Computed values

- Fr2NaNpCl6 (space group No. 225): r2SCAN+U net spin moment 0.40 μB per atom
- alpha-cesium monoantimonide (space group No. 19): r2SCAN net spin moment 0.00 μB per atom
- CuMnPa2O8 (space group No. 1): r2SCAN net spin moment 0.00 μB per atom
- Mg2In3MnS8 (space group R-3m), at 1.5 GPa: r2SCAN net spin moment 0.29 μB per atom
- MnFe2Pd5 (space group Pbam): r2SCAN net spin moment 0.00 μB per atom
- Cs2MgMnH6 (space group No. 164): r2SCAN net spin moment 0.00 μB per atom
- SrW2O6 (space group No. 12): r2SCAN+U (remark: the magnetic order is undecided) net spin moment 0.22 μB per atom
- KBiPdCl6 (space group No. 149): r2SCAN+rVV10 net spin moment 0.00 μB per atom
- tungstia (WO3) (space group No. 99): r2SCAN net spin moment 0.00 μB per atom
- CsFe3(SeO3)2F6 (space group No. 164): r2SCAN+U net spin moment 0.28 μB per atom
- Ir4B3 (space group Fmm2): r2SCAN net spin moment 0.00 μB per atom
- rock-salt titanium(IV) carbide: r2SCAN net spin moment 0.00 μB per atom
- HfCr2 (space group No. 227): r2SCAN net spin moment 0.00 μB per atom
- Cs2NaFeI6 (space group No. 164): r2SCAN+SOC net spin moment 0.50 μB per atom
- Os2AlInO8 (space group No. 2): PBEsol net spin moment 0.09 μB per atom
- paraelectric lithium metaniobate: r2SCAN net spin moment 0.00 μB per atom
- lutetium aluminium garnet (Lu3Al5O12) (space group No. 230): HSE06 net spin moment 0.00 μB per atom
- MnCu4Al (space group Cmmm): r2SCAN net spin moment 0.63 μB per atom
- ScRh3Ge2 (space group No. 74): LDA net spin moment 0.00 μB per atom
- BaPdO3 (space group No. 194): r2SCAN+rVV10 net spin moment 0.00 μB per atom
- Y2NbS5 (space group No. 147): r2SCAN+rVV10 net spin moment 0.02 μB per atom
- CaEuCdSb2 (space group No. 36): r2SCAN+rVV10 (remark: the magnetic order is undecided) net spin moment 1.40 μB per atom
- Sr6Mg2N (space group No. 225): r2SCAN net spin moment 0.13 μB per atom
- OsGaP (space group No. 41): r2SCAN net spin moment 0.00 μB per atom